DFT (PBEsol) run on B2 cobalt aluminide finished: cell volume = 22.49 Å³, number of formula units Z = 1
DFT (PBE) run on hexagonal tungsten mononitride (P-6m2, No. 187) finished: unit cell volume (2 atoms) = 20.70 Å³
DFT (PBEsol) run on monoclinic K2SrPb2Se4 (C2/m, No. 12) finished: cell volume (18 atoms) = 578.1 Å³, volume per atom = 32.12 Å³
DFT-LDA run on tetragonal CaMo2As2 (I4/mmm, No. 139) finished: unit cell volume = 189.6 Å³, number of formula units Z = 2
DFT (PBEsol) run on orthorhombic Ti4Pt2SiGe3 (Amm2, No. 38) finished: conventional cell volume = 304.0 Å³, number of formula units Z = 2, volume per atom = 15.20 Å³
DFT (PBEsol) run on trigonal TaTiN2 (P321, No. 150) finished: conventional cell volume = 128.9 Å³, number of formula units Z = 3
r2SCAN meta-GGA run on Yb3B5O12 (Pmna) finished: volume of the unit cell (Z = 4) = 729.6 Å³
GFN1-xTB (tight binding) run on orthorhombic GeSi5 (Pmma, No. 51) finished: unit cell volume = 268.6 Å³, number of atoms in the cell = 12, volume per atom = 22.38 Å³
PET-OMat-S+D3(BJ) (machine-learned potential) run on monoclinic InGaAlSbAs2 (Pm, No. 6) finished: unit cell volume (12 atoms) = 320.0 Å³
r2SCAN meta-GGA run on monoclinic TiO2 (titanium dioxide) (P21/c, No. 14) finished: unit-cell volume = 185.0 Å³, number of atoms in the cell = 18
r2SCAN meta-GGA run on trigonal SrCrAtO6 (P312, No. 149) finished: cell volume V = 129.8 Å³, number of formula units Z = 1
r²SCAN+SOC run on In2Ga3AsBi4 (R3m) finished: volume of the unit cell (hexagonal axes, 30 atoms) = 989.2 Å³
r²SCAN+U run on trigonal KNi2AsO6 (P312, No. 149) finished: conventional cell volume (Z = 1) = 133.2 Å³
r2SCAN meta-GGA run on tetragonal TaWTe8 (P422, No. 89) finished: conventional cell volume = 300.5 Å³, number of atoms in the cell = 10
r2SCAN meta-GGA run on rhombohedral CsGdO2 (R3m, No. 160) finished: unit cell volume (hexagonal axes, Z = 3) = 230.2 Å³, volume per atom = 19.18 Å³
rev-vdW-DF2 run on B2NAs (P-6m2) finished: cell volume V = 53.68 Å³, number of atoms in the cell = 4, volume per atom = 13.42 Å³
r2SCAN meta-GGA run on monoclinic Mn2CoGaN (C2/m, No. 12) finished: unit-cell volume = 117.8 Å³, number of atoms in the cell = 10, volume per atom = 11.78 Å³
DFT (PBEsol) run on tetragonal CoNi2 (I4/mmm, No. 139) finished: unit-cell volume = 62.34 Å³, number of atoms in the cell = 6, volume per atom = 10.39 Å³
r2SCAN meta-GGA run on tau1-Fe3Al3Si2 finished: conventional cell volume (Z = 2) = 199.7 Å³, volume per atom = 12.48 Å³
r²SCAN+D3(BJ) run on tetradymite (Bi2Te2S) finished: unit-cell volume (hexagonal axes) = 477.2 Å³, number of formula units Z = 3
BEEF-vdW run on trigonal Mg2Hg6S5Se3 (P3m1, No. 156) finished: conventional cell volume = 449.2 Å³, number of atoms in the cell = 16
DFT (PBEsol) run on orthorhombic ZrMo3 (Immm, No. 71) finished: unit-cell volume (Z = 2) = 131.9 Å³
DFT (PBEsol) run on YScB4 (Immm) finished: conventional cell volume (Z = 2) = 130.5 Å³, volume per atom = 10.87 Å³
rVV10 run on monoclinic SnPtS2TeSe (C2/m, No. 12) finished: unit cell volume (Z = 4) = 590.9 Å³, volume per atom = 24.62 Å³